Computed values

We ran PBEsol on Hf2ZrTiO8 [Cm] and found that its volume of the unit cell is 320.4 Å³, its number of atoms in the cell is 24 and its volume per atom is 13.35 Å³.
When MgSn$_2$CdTe$_4$ [P2/m] is calculated with r2SCAN, the unit cell volume is 238.8 Å³ and the number of formula units Z is 1.